Calculated properties

beta-BiF3, (0 1 1) surface, terminated by F over Bi, from the bulk band edges by DFT (r2SCAN) => conduction band minimum below the vacuum level 2.30 eV
Li2PbGeSe4 [I-42m], (1 0 0) surface, 3.4 Å thick layer by DFT (r2SCAN) => conduction band minimum below the vacuum level 3.87 eV
BaCaFeF7 [P2/c], (0 1 0) surface, terminated by half a plane of F over 2 F, from the bulk band edges by r2SCAN+U => conduction band minimum below the vacuum level 4.75 eV
K4Ru2OCl10 [I4/mmm], (1 0 3) surface, terminated by half a plane of KO over 2 Cl, from the bulk band edges by hybrid DFT (HSE06) => conduction band minimum below the vacuum level 5.06 eV
NaAlO2 [Pna2_1], (0 1 0) surface, terminated by O over NaAl, from the bulk band edges by hybrid DFT (HSE06) => conduction band minimum below the vacuum level 1.71 eV
Bi2O2Te [I4/mmm], (0 0 1) surface, terminated by half a plane of Te over Bi, from the bulk band edges by DFT (r2SCAN) => conduction band minimum below the vacuum level 4.74 eV
TiSn3Se8, atomically thin sheet, in-plane uniaxial ε = +0.75%, ⊥ shortest lattice translation by DFT (r2SCAN) => conduction band minimum below the vacuum level 5.92 eV
KTlCu2Cl4 [I222], (010) surface, 14.7 Å film by DFT (PBEsol) => conduction band minimum below the vacuum level 3.19 eV
LiNbO3-type MgTiO3, (11-20) surface, 5.1 Å thick layer by r2SCAN+D3(BJ) => conduction band minimum below the vacuum level 3.23 eV
MgCdSi2P4 [I-4], (101) surface, ending in half a plane of Cd over P, from the bulk band edges by hybrid DFT (HSE06) => conduction band minimum below the vacuum level 3.90 eV
SrRhF6 [P-1], (0 1 -1) surface, terminated by F over F and F, from the bulk band edges by DFT (r2SCAN) => conduction band minimum below the vacuum level 7.44 eV
AgIn2AsS2 [I-4m2], (1 1 6) surface, terminated by AgIn2AsS2 over AgIn2AsS2, from the bulk band edges by hybrid DFT (HSE06) => conduction band minimum below the vacuum level 4.94 eV
PbCl2-type EuCl2, (1 0 0) surface, terminated by Cl over Cl, from the bulk band edges by hybrid DFT (HSE06) => conduction band minimum below the vacuum level 3.09 eV
Gd2Zn(SO4)2(TeO3)2 [P-1], (0 1 1) surface, terminated by O over half a plane of S2O2, O, O and Gd, from the bulk band edges by hybrid DFT (HSE06) => conduction band minimum below the vacuum level 4.68 eV
ThP2S6 [P4_2/m], (1 0 1) surface, 11.3 Å thick layer by TM => conduction band minimum below the vacuum level 4.27 eV
ReOF4 [C2/c], (0 0 1) surface, terminated by F (out of ReF2) over O, F, Re, 2 F, F, F, ReF (out of ReF2), F, O, O, F, ReF2, O, F, F, Re, F, 2 F, 2 F, F, Re, F, F, O, ReF2 and F, from the bulk band edges by hybrid DFT (HSE06) => conduction band minimum below the vacuum level 4.98 eV
SrIr2P2 [P3_221], (0001) surface, terminated by Ir over P, from the bulk band edges by hybrid DFT (HSE06) => conduction band minimum below the vacuum level 3.73 eV
delafossite SmCuO2, (11-20) surface, terminated by SmCuO2 over SmCuO2, from the bulk band edges by DFT (r2SCAN) (remark: 4f levels left out) => conduction band minimum below the vacuum level 1.41 eV
GaTaO4 [C2/m], (1 1 1) surface, terminated by O over TaO and Ga, from the bulk band edges by hybrid DFT (HSE06) => conduction band minimum below the vacuum level 2.92 eV
Cs3AsSe4 [Pnma], (011) surface, ending in Se over Cs, from the bulk band edges by hybrid DFT (HSE06) => conduction band minimum below the vacuum level 2.82 eV
Cu(BF4)2 [C2/m], (1 0 0) surface, terminated by F over B, F and 2 F, from the bulk band edges by hybrid DFT (HSE06) => conduction band minimum below the vacuum level 6.87 eV
NbCl4 [C2/m], (1 0 0) surface, terminated by Cl over Cl and 2 Cl, from the bulk band edges by hybrid DFT (HSE06) => conduction band minimum below the vacuum level 5.08 eV
cubic Pb2MgTeO6, (1 0 0) surface, terminated by half a plane of Pb2O2 over MgTeO4, from the bulk band edges by hybrid DFT (HSE06) => conduction band minimum below the vacuum level 2.67 eV
MgSO4 [Pnma], (100) surface, ending in half a plane of Mg over 3 O, from the bulk band edges by DFT (r2SCAN) => conduction band minimum below the vacuum level 0.80 eV
Ba3Sr4O7 [Immm], (1 0 7) surface, terminated by O over Ba3Sr4O5, from the bulk band edges by hybrid DFT (HSE06) => conduction band minimum below the vacuum level 0.14 eV
La3BiSe6 [Cmc2_1], (1 1 0) surface, terminated by Se over La, from the bulk band edges by r2SCAN+rVV10 => conduction band minimum below the vacuum level 3.76 eV
Ba3P2 [Ia-3], (332) surface, ending in 2 Ba (out of Ba5P2) over Ba, half a plane of P, Ba, 2 P and Ba, from the bulk band edges by r2SCAN+rVV10 => conduction band minimum below the vacuum level 1.55 eV
Pb2ZnO2Cl2 [C2/m], atomically thin sheet, 1-layer-thick film by TASK => conduction band minimum below the vacuum level 1.09 eV
CuAlTeSe [Cc], (1 1 0) surface, terminated by Se over Al, Se and Al, from the bulk band edges by hybrid DFT (HSE06) => conduction band minimum below the vacuum level 3.57 eV
ZrSe2S [P2_1/m], (1 0 -1) surface, terminated by S over 2 Se, from the bulk band edges by hybrid DFT (HSE06) => conduction band minimum below the vacuum level 4.52 eV
MnAl2O4 spinel, (1 1 0) surface, terminated by half a plane of Al over O, from the bulk band edges by r2SCAN+U => conduction band minimum below the vacuum level 2.05 eV
AuSbTe [C2/c], (0 0 1) surface, terminated by Te over Au, from the bulk band edges by hybrid DFT (HSE06) => conduction band minimum below the vacuum level 5.12 eV